First-principles data

We ran r2SCAN+U on PbFe$_{3}$PO$_{14}$SH$_{6}$ in R3m and found that its electrons per atom (filled shells, Pb 6s) is 1.9, its band centre from the valence band top (filled shells, Pb 6s) is -5.12 eV, its electrons per atom (filled shells, Pb 6p) is 0.8, its band centre from the valence band top (filled shells, Pb 6p) is -3.52 eV, its electrons per atom (filled shells, Fe 3d) is 5.6 and its band centre from the valence band top (filled shells, Fe 3d) is -5.72 eV. When Pd2In2Bi in P4/mbm is calculated with r2SCAN, the field gradient Vzz (Pd) is -3.73 ×10²¹ V/m², the field gradient's asymmetry (Pd) is 0.22, the quadrupole coupling size (Pd) is 59.5 MHz, the highest NQR line (Pd) is 17.7 MHz, the field gradient Vzz (In) is -9.59 ×10²¹ V/m² and the field gradient's asymmetry (In) is 0.92.